Simulation summary

We ran r2SCAN on VCuAgO$_{4}$ (space group Pnma) (at 300 K) and found that its lattice thermal conductivity is 1.7 W/(m K), its isotopically pure lattice thermal conductivity is 1.7 W/(m K), its lattice thermal conductivity in 100 nm grains is 1.5 W/(m K), its lattice thermal diffusivity is 0.61 mm²/s, its isochoric heat capacity is 2.73 MJ/(m³ K) and its heat capacity weighted anharmonic linewidth percent of frequency is 4.0.